DFT results

Task: estimate the r2SCAN meta-GGA result for RuTa2P6O21 (space group P21/c, No. 14).
Answer: formation energy -2.39 eV/atom

Task: estimate the HSE06 hybrid DFT result for CsHS3 (space group P21, No. 4).
Answer: calculated band gap 2.88 eV

Task: estimate the r2SCAN meta-GGA result for Sc2Ir3Ga (space group P63/mmc).
Answer: absorption of a small sphere in water (400 to 700 nm) 13 μm²/μm³ and absorption of a small sphere in water (700 to 1350 nm) 4.6 μm²/μm³

Task: estimate the r²SCAN+rVV10 with HSE06 band edges result for the L12 VRh3 (100)/orthorhombic Bi2GeO5 (100) interface (remark: this method failed a lab check: a barrier's change between two metals on one substrate).
Answer: hole barrier 2.77 eV

Q: What does r²SCAN+rVV10 give for Pm-3m BaZrO3(110) on P-43m Cu3VS4(110)?
A: The work of separation is 1.00 J/m², the shortest distance across is 1.82 Å and the interface dipole is -0.282 eV.

Q: What does r2SCAN meta-GGA give for ThAs2 (space group Pnma, No. 62)?
A: The formation energy is -1.22 eV/atom.

Task: estimate the r2SCAN meta-GGA result for MgSc2Ga (space group Fm-3m).
Answer: formation energy -0.39 eV/atom

Task: estimate the r²SCAN on a learned potential's paths result for migration of the oxygen vacancy in orthorhombic perovskite ScYO3 (ion charge: -2, path: the easiest).
Answer: migration barrier 0.57 eV

Q: What does r²SCAN+rVV10 give for C30H32N6NiO4P2S4 (space group P-1)?
A: The mean Bader basin volume (N) is 14.0 Å³, the mean Bader basin volume (H) is 6.5 Å³, the mean Bader basin volume (Ni) is 10.2 Å³, the mean Bader basin volume (C) is 10.0 Å³, the mean Bader basin volume (P) is 6.5 Å³ and the mean Bader basin volume (O) is 14.9 Å³.

Task: estimate the r2SCAN meta-GGA result for a neutral barium vacancy (site 2 of 2) in Ba6NO3F2 (space group C2/m, No. 12) (36-atom host supercell).
Answer: mean outward shift of the defect site's first shell of neighbours 0.278 Å and largest shift of a host atom 0.397 Å

Q: What does r2SCAN meta-GGA give for Rh2Cr (space group P63/mmc, No. 194)?
A: The permittivity at 633 nm (ε1) is -11 and the permittivity at 633 nm (ε2) is 36.

Q: What does r2SCAN meta-GGA give for Al4Fe3Mn (space group P4/mmm, No. 123)?
A: The net magnetic moment is 0.07 μB/atom.

Task: estimate the r²SCAN+rVV10 result for CuLa2CsTeS3 (space group Cmcm, No. 63).
Answer: field gradient Vzz (Cs) 5.46 ×10²¹ V/m², field gradient's asymmetry (Cs) 0.03, quadrupole coupling size (Cs) 0.453 MHz, highest NQR line (Cs) 0.097 MHz, field gradient Vzz (La) 4.00 ×10²¹ V/m² and field gradient's asymmetry (La) 0.73

Q: What does vdW-DF-C09 give for Ir2NbTiCa (space group I-4m2, No. 119)?
A: The formation energy is -0.55 eV/atom.

Q: What does r2SCAN meta-GGA give for WO3 (space group Cmcm, No. 63)?
A: The mean Bader basin volume (W) is 9.0 Å³ and the mean Bader basin volume (O) is 15.0 Å³.

Task: estimate the r2SCAN meta-GGA result for orthorhombic Ta2CuO6.
Answer: mean electron effective mass 1.30 m_e

Task: estimate the HSE06 hybrid DFT result for AgYSi (space group P63/mmc, No. 194).
Answer: volume 20.7 Å³/atom

Q: What does r²SCAN+SOC give for Nb3TeI7 (space group P3m1, No. 156) (remark: The undoped crystal's own electrons and holes change the coefficient by 10 μV/K or more up to 10¹⁹ per cm³ at 600 K and up to 10²⁰ at 900 K, and the second set's often at heavier doping and lower temperature too. Those values, of which some even have their sign reversed, hang on the gap, and on giving electrons and holes the same relaxation time. r2SCAN usually makes a gap too narrow. HSE06 gives these bands a gap of 1.08 eV)?
A: The undoped Seebeck coefficient with scattering by density of states (300 K) is -628 μV/K, the undoped Seebeck coefficient with scattering by density of states (600 K) is -413 μV/K and the undoped Seebeck coefficient with scattering by density of states (900 K) is -296 μV/K.

Q: What does r²SCAN+U give for Ti4V(PO4)6 (space group R-3)?
A: The energy above hull is 0.0 meV/atom and the density is 3.06 g/cm³.

Q: What does r2SCAN meta-GGA give for AlRhLa (space group Pbcm, No. 57)?
A: The nearest neighbours (Rh–Al) is 2.59 Å and the nearest neighbours (La–Rh) is 3.02 Å.

Q: What does r²SCAN+rVV10 give for BiTl4Cl7 (space group C2/m, No. 12)?
A: The formation energy is -1.19 eV/atom.

Task: estimate the r2SCAN meta-GGA result for Ag2Ba3Si4 (space group C2/m, No. 12).
Answer: formation energy -0.43 eV/atom

Q: What does a dielectric-dependent hybrid+SOC give for the Sr0.5Pb0.5Sn0.5Ti0.5O3/BiScO3 heterojunction on PbTiO3(001)?
A: The hole barrier from the first layer into the second is -0.211 eV, the calculated first layer's gap is 3.807 eV and the calculated second layer's gap is 3.612 eV.

Q: What does r2SCAN meta-GGA give for Ta2NbIn (space group P4/mmm)?
A: The interband ε2 (0.5 eV) is 34, the interband ε2 (0.75 eV) is 28, the interband ε2 (1 eV) is 29, the interband ε2 (1.25 eV) is 32, the interband ε2 (1.5 eV) is 32 and the interband ε2 (2 eV) is 24.